Computed values

crystal & space group & case & functional & remark & static dielectric constant κ & measured \\
\hline
ordered CaSe0.75S0.25 & P4/mmm & - & r2SCAN and r2SCAN+rVV10 & - & 10.9 & - \\
ZnK2RbCsP2 & R3m & - & GGA-PBEsol & doubtful & 8.8 & - \\
BiAgF4 & I41/amd & - & r2SCAN+D4 & - & 31.5 & - \\
CdN6 & C2 & -1.2% uniaxial strain along [100] & r²SCAN & - & 8.5 & - \\
SrLaAgSe2S & Cmcm & - & r2SCAN and r2SCAN+rVV10 & - & 15.1 & - \\
AlGa2BP4 & Amm2 & -3% uniaxial strain along [010] & r2SCAN+D4 & doubtful & 10.8 & - \\
InCa2IO6 & R3 & - & GGA-PBEsol & doubtful & 14.3 & - \\
ZnNaP & P4/nmm & - & r²SCAN & - & 15.7 & - \\
Zn4BeSe3Te2 & Imm2 & -0.5% uniaxial strain along [010] & GGA-PBEsol & doubtful & 10.5 & - \\
Sr2SeO5 & I4mm & - & r²SCAN & - & 14.3 & - \\
ordered ZnSe0.5S0.5 & P-4m2 & - & r²SCAN & - & 9.0 & - \\
BaAsF7 & P-1 & - & r²SCAN & - & 7.3 & - \\
thallous perchlorate (TlClO4) & Pnma & - & r²SCAN & - & 10.5 & - \\
CuScS2 & P-421m & - & r²SCAN & doubtful & 21.6 & - \\
6H-rubidium trichloromanganate & - & - & r2SCAN+U+rVV10 and HSE06 & has imaginary modes & 9.3 & - \\
SnHgS & P3m1 & - & r2SCAN and r2SCAN+rVV10 & - & 12.6 & - \\
AlAcLi2Te3S & Cm & - & r²SCAN & - & 13.7 & - \\
K2NaH3F6 & C2/m & - & GGA-PBEsol & - & 4.9 & - \\
Mg2Ge3O8 & C2/m & - & r²SCAN & - & 9.3 & - \\
Al3LaSrO7 & Cmm2 & - & r²SCAN & - & 10.2 & - \\
lanthanum lutetium oxide (LaLuO3) & P63/mmc & - & GGA-PBEsol & - & 18.6 & LaLuO3 (perovskite, Pnma): static permittivity 22 (single crystal) \\
Ti2PbO5 & Pmmn & at 1.5 GPa & r²SCAN & - & 28.6 & - \\
caesium magnesium chloride (CsMgCl3) & P63/mmc & - & r2SCAN and r2SCAN+rVV10 & - & 6.3 & - \\
TlLiNa2I4 & Cmmm & - & r²SCAN & - & 13.8 & - \\